* Rb₂Hg₂Te₂Se (C2/m, #12): r²SCAN+rVV10 shifted to the HSE06 gap calculated onset energy in excess of the band gap E_g 0.29 eV, threshold energy for direct absorption of 10 per micrometer 1.74 eV, α_direct at λ = 589 nm 13 per μm, η_max of an ideal 0.5 μm thick solar cell (direct transitions only) 24.1 %
* TiAl3 (I4/mmm): DFT-r2SCAN root mean square Fermi velocity 4.74 10⁵ m/s, unscreened plasma frequency along a 3.77 eV, unscreened plasma frequency along b 3.77 eV, c-axis plasma frequency 2.26 eV
* K₂GeOS₂ (C2/m, #12): DFT-r2SCAN calculated bandgap energy 3.42 eV
* Ni4Al5 (P-1): DFT-r2SCAN density 5.534 g/cm^3, ⟨d_NN⟩ 2.409 angstrom, lattice parameter along the a axis 4.123 angstrom, unit-cell parameter b 4.630 angstrom, lattice constant c 6.347 angstrom, average distance from the Ni site to its 12 nearest neighbors 2.616 angstrom
* Na₂FeGeF₆ (P1, #1): r²SCAN+U energy above the hull (EAH) 150 meV/atom, density 3.56 g/cm^3
* TiS3 (P21/m), electrons: r²SCAN + spin-orbit coupling (remark: The undoped crystal's own electrons and holes change the coefficient by 10 μV/K or more up to 10¹⁹ per cm³ at 600 K and up to 10¹⁹ at 900 K, and the second set's often at heavier doping and lower temperature too. Those values, of which some even have their sign reversed, hang on the gap, and on giving electrons and holes the same relaxation time. r2SCAN usually makes a gap too narrow. HSE06 gives these bands a gap of 1.08 eV) highest power factor normalised by the relaxation time at 300 K 6.1 ×10¹⁰ W/(m K² s), highest power factor normalised by the relaxation time at 600 K 16 ×10¹⁰ W/(m K² s), highest power factor normalised by the relaxation time at 900 K 28 ×10¹⁰ W/(m K² s)
* ScSnO2 (R-3m): DFT-r2SCAN imaginary part of the interband dielectric function at 3 eV 0.90, imaginary part of the interband dielectric function at 5 eV 3.7
* TaMo₄ (I4/m, #87): DFT-r2SCAN density 11.69 g/cm^3, E_hull (compound itself excluded from the hull) 6 meV/atom, cohesive energy 6.20 eV atom⁻¹, Fermi-level density of states 0.43 per eV per atom
* Ca₂TaWO₆ (P2₁/c, #14): r²SCAN+U (remark: without LO-TO splitting) maximum zone-center phonon frequency (no LO-TO splitting) 795 cm⁻¹
* Li₁₀PbSi₂O₁₀ (C2/m, #12): DFT-r2SCAN oxygen 2p occupation number per atom 5.3, centroid of the occupied O 2p PDOS (E_VBM = 0) -2.35 eV
* ordered LiTa₀.₅Nb₀.₅O₃ (R3, #146), substitutional zirconium impurity at the tantalum site (Zr_Ta), sublattice concentration 1/4: N12-SX calculated widest gap in the density of states around E_F 4.883 eV, calculated HOMO-LUMO gap 0.000 eV, total spin magnetic moment of the cell 1 μ_B, max. atomic spin moment m_s 0.128 μ_B
* Na₃CaIn₃Cl₈ (R3̄m, #166): r²SCAN+rVV10 Ca quadrupolar coupling constant C_Q (absolute value) 0.302 MHz, Ca NQR frequency ν_NQR (highest line) 0.065 MHz, electric field gradient V_zz at In -2.79 ×10²¹ V/m², EFG asymmetry (In) 0.22, In quadrupolar coupling constant C_Q (absolute value) 52.0 MHz, In NQR frequency ν_NQR (highest line) 8.63 MHz
* (101̄0) Ba₃Si₆O₉N₄ surface (P3, #143), terminated by O over SiO, from the bulk band edges: DFT-HSE06 VBM depth below vacuum 6.87 eV
* Na₆MgO₄ (P6₃mc, #186): DFT-r2SCAN m_h* (ab plane) 33 mₑ, hole effective mass along [001] 6.4 mₑ
* Ta₆Nb₃Mo (P2₁/m, #11): DFT-r2SCAN unscreened plasma frequency 5.13 eV, rms band velocity at the Fermi level 3.96 ×10⁵ m/s, bulk resistivity × electron mean free path 8.17 ×10⁻¹⁶ Ω m², minimum plasma frequency 5.01 eV, maximum plasma frequency 5.25 eV, figure of merit ρλ along the optimal transport axis 7.64 ×10⁻¹⁶ Ω m²
* Y3RuO6 (R-3): DFT-r2SCAN atomic volume 13.0 Å³ per atom
* 4Hc-TaSe₂ (P6₃mc, #186), substitutional tellurium impurity at the selenium site (Te_Se) (site 2 of 4), sublattice concentration 1/24: HSE06+D3(BJ) average DOS within approximately ±0.4 eV of the Fermi level 0.548 states/eV per atom
* Ti₆In₂Ge (P6̄2m, #189): DFT-r2SCAN ΔH_f -0.33 eV atom⁻¹
* CdTe (Pnma, #62): r²SCAN+rVV10 hole effective mass along the a axis 0.19 mₑ, hole mass along the b-axis 0.76 mₑ, hole effective mass along [001] 1.9 mₑ [lab value: CdTe (zincblende, F-43m): hole mass = 0.66 m_e]
* K₂MnSe₂S (P1̄, #2): r²SCAN+rVV10 shifted to the HSE06 gap calculated onset energy in excess of the band gap E_g 0.06 eV, threshold energy for direct absorption of 10 per micrometer 1.05 eV, α_direct at λ = 589 nm 18 per μm, η_max of an ideal 0.5 μm thick solar cell (direct transitions only) 28.6 %
* Bi₂O(PO₄) (C2/c, #15): DFT-HSE06 calculated minimum direct energy gap 2.39 eV, calculated band gap including spin-orbit coupling 2.13 eV, calculated direct gap E_g,dir with spin-orbit coupling included 2.16 eV
* YPd2B (P6222): DFT-r2SCAN yttrium 4d occupation number per atom 1.9, Y 4d-band center vs. E_F (occupied states) -2.72 eV, palladium 4d occupation number per atom 9.1, Pd 4d-band center vs. E_F (occupied states) -3.88 eV, boron 2p occupation number per atom 2.5, B 2p-band center vs. E_F (occupied states) -3.79 eV
* Fe(H₂PO₄)₃ (R3̄c, #167): r²SCAN+U and HSE06 (remark: has imaginary modes) clamped-ion dielectric permittivity ε(∞) 2.28, real part of the refractive index 1.51, n_max − n_min 0.003, below-bandgap Fresnel reflectance 0.041, electronic contribution to the polarizability 19.2 Å³ per formula unit, max. polar LO freq. 3642 cm⁻¹
* (1 1 0) InNiSb surface (F4̄3m, #216), 4.4 Å slab: PBEsol+DMFT highest long-lived on-site d-electron moment in the paramagnetic (PM) phase 0.075 μ_B, largest equal-time local magnetic moment of any d shell 0.959 μ_B, quasi-particle mass in units of the bare band mass 1.249